r2SCAN with HSE06 band edges gives Te replacing Sb in lapieite (CuNiSbS3) (Δμ at the growth limit of lowest defect ΔH_f) a defect formation energy at mid-gap of 0.95 eV.
r2SCAN with HSE06 band edges gives interstitial H in Ag2Zn3F8 (C2/m) (in the growth that favours it most) a defect formation energy at mid-gap of 1.03 eV.
r2SCAN with HSE06 band edges predicts that Zr replacing Hf in K2HfH6 (P-62m) (Δμ from equilibrium with the host's decomposition products) (remark: further charges may be stable) has a defect formation energy at mid-gap of 0.36 eV.
r2SCAN+rVV10 with HSE06 band edges predicts that Li replacing Cd in ordered Hg0.25Cd0.75S (P-43m) (Δμ at the growth limit of lowest defect ΔH_f) has a defect formation energy at mid-gap of 0.46 eV.
r2SCAN with HSE06 band edges gives Ge replacing P in AlSiP (P3m1) (Wyckoff position 1c at (2/3, 1/3, 0.42), chemical potential limit giving the lowest defect formation energy) a defect formation energy at mid-gap of 0.71 eV.
r2SCAN with HSE06 band edges predicts that Ga on Nd's site in NdGa3(BO3)4 (R32) (in the growth that favours it most) (remark: further charges may be stable) has a defect formation energy at mid-gap of 1.38 eV.
r2SCAN with HSE06 band edges gives Si on Be's site in Cu2BeSiSe4 (I-42m) (in the growth that favours it most) (remark: further charges may be stable) a defect formation energy at mid-gap of 2.01 eV.
r2SCAN with HSE06 band edges gives O vacancy in Bi3ScO6 (R-3) (site 18f at 0.05 0.2 0.39, in the growth that favours it most) (remark: further charges may be stable) a defect formation energy at mid-gap of 0.99 eV.
r2SCAN with HSE06 band edges gives Ni on Mg's site in CuMg2InS4 (I-42m) (in the growth that favours it most) (remark: further charges may be stable) a defect formation energy at mid-gap of 0.32 eV.
r2SCAN with HSE06 band edges predicts that As replacing Si in 4H-SiC (P63mc) (Wyckoff 2a (0, 0, 0), at the chemical potential limit that most favors the defect) (remark: further charges may be stable) has a defect formation energy at mid-gap of 1.70 eV.
r2SCAN with HSE06 band edges gives Ag on Zn's site in Ag2ZnGeSe4 (I-4) (in the growth that favours it most) (remark: further charges may be stable) a defect formation energy at mid-gap of 0.29 eV.
r2SCAN with HSE06 band edges predicts that Al replacing Si in wurtzite-stannite Cu2HgSiS4 (Δμ at the growth limit of lowest defect ΔH_f) has a defect formation energy at mid-gap of 0.35 eV.
r2SCAN with HSE06 band edges gives F on O's site in Ca5Si2O8(CO3) (P21/c) (site 4e at 0.03 0.15 0.62, in the growth that favours it most) (remark: further charges may be stable) a defect formation energy at mid-gap of 1.32 eV.
r2SCAN+rVV10 with HSE06 band edges gives a missing Se atom in HgCd2Se3 (Cc) (Wyckoff 4a (0.37, 0.42, 0.12), at the chemical potential limit that most favors the defect) (remark: further charges may be stable) a defect formation energy at mid-gap of 1.17 eV.